First-principles data

Formula & Symmetry & Theory & Result \\
\hline
HfPI & P3m1 & PET-MAD-S 1.6+D3(BJ) (machine-learned potential) & volume of the conventional unit cell (3 atoms) 81.15 Å³; volume per atom 27.05 Å³ \\
AlSH & P$\bar{6}$m2 & TM & volume of the conventional unit cell 32.50 Å³; number of atoms in the cell 3 \\
K2CdSnBi2 & P3m1 & optB86b-vdW & volume of the conventional unit cell (6 atoms) 239.2 Å³ \\
K$_{2}$AgInBr$_{6}$ & Fm$\bar{3}$m & DFT (LDA) & volume of the conventional unit cell (40 atoms) 1224 Å³; volume per atom 30.60 Å³ \\